Calculated properties

| crystal | space group | system | theory | remark | result |
|---|---|---|---|---|---|
| Ir₂YB₂ | No. 70 | - | DFT-r2SCAN | - | Y 4d partial density of states at the Fermi level per eV per Y atom 0.87; Ir 5d partial density of states at the Fermi level per eV per Ir atom 0.29; B 2p partial density of states at the Fermi level per eV per B atom 0.20 |
| Pt₄Mg₃Y₂ | No. 14 | - | DFT-r2SCAN | - | Y 4d partial density of states at the Fermi level per eV per Y atom 0.53; Pt 5d partial density of states at the Fermi level per eV per Pt atom 0.14 |
| Cd₃Rb₂Br₈ | No. 12 | - | r²SCAN+rVV10 shifted to the HSE06 gap | - | n(0) 1.80; electronic contribution to the dielectric constant 3.24; refractive index n (λ = 589 nm) 1.84; birefringence in the long-wavelength limit 0.012; optical anisotropy Δn (589 nm) 0.016; Abbe number (νd) 27 |
| CaYAg6 | Pm-3 | - | DFT-r2SCAN | - | interband part of Im ε(ω) at a photon energy of 3 eV 9.6; interband part of Im ε(ω) at a photon energy of 5 eV 3.4 |
| ordered Rb₁.₅Na₀.₅CeTe₃ | No. 12 | - | r²SCAN+rVV10 shifted to the HSE06 gap | - | calculated blueshift of the absorption onset from the bandgap 0.11 eV; energy at which direct absorption first reaches 10 per micrometre 1.68 eV; α_direct at λ = 589 nm 24 per μm; limiting efficiency of a 0.5-micrometre-thick solar cell based on the direct absorption spectrum 28.9 % |
| V4MnCrAl2 | P-4m2 | 1 + 1 superlattice | SCAN | - | calculated VBM–CBM gap 0.00 eV |
| Pt₂Pd₂Ni(105) | No. 123 | - | DFT-r2SCAN | - | work function 5.21 eV |
| stannous hydrogen phosphate | No. 14 | C(O), site 4e at 0.49 0.08 0.77, in equilibrium with the phases into which the crystal would decompose | r²SCAN+rVV10 with HSE06 band edges | further charges may be stable | formation energy ΔEf with the Fermi level at the center of the bandgap 2.80 eV |
| Ca3GeS4 | Pmm2 | - | DFT-r2SCAN | - | formation energy -1.87 eV atom⁻¹ |
| CeLa₃O₆ | No. 148 | - | r²SCAN+U | - | electric field gradient Vzz at La -15.0 ×10²¹ V/m²; quadrupole asymmetry parameter for lanthanum 0.40; abs(CQ) for La 74.9 MHz; highest La NQR frequency 15.8 MHz |
| ScMnLa₂S₆ | No. 14 | - | DFT-r2SCAN | - | hole effective mass along b 1.1 m_e; hole effective mass at 19° from the a axis 1.6 m_e; hole mass 19° off the ab-plane normal 2.8 m_e |
| Ca₄GeN₄ | No. 14 | - | DFT-r2SCAN | - | rms displacement of Ca along the a axis at 298 K 0.087 Å; Ca rms displacement from equilibrium along b, ⟨u_b²⟩^(1/2), at 298 K 0.080 Å; rms thermal displacement of Ca atoms parallel to c at 298 K 0.084 Å; rms displacement of Ge along the a axis at 298 K 0.062 Å; Ge rms displacement from equilibrium along b, ⟨u_b²⟩^(1/2), at 298 K 0.065 Å; rms thermal displacement of Ge atoms parallel to c at 298 K 0.066 Å |